When AuNaSe (F-43m, no. 216) is calculated with r2SCAN, the cell volume (12 atoms) is 266.0 Å³ and the volume per atom is 22.17 Å³.
When TaCs2Br4I2 (I4/mmm, no. 139) is calculated with r2SCAN+SOC, the unit cell volume is 698.5 Å³, the number of atoms in the cell is 18 and the volume per atom is 38.81 Å³.